First-principles data

- orthorhombic ZrPtSi$_{2}$ (#63): DFT (r2SCAN) rigidity modulus 78.6 GPa, Young's modulus E 204 GPa, Poisson's ratio ν 0.30, ρ$_{calc}$ 8.66 g/cm^3, bulk modulus of elasticity 167 GPa, universal elastic anisotropy index 0.18
- orthorhombic Bi$_{2}$S$_{3}$, point defect Bi$_{i}$: DD-RSH-CAM (3+/+) charge transition level above the VBM 1.34 eV, (3+/+) charge transition level below the CBM 0.59 eV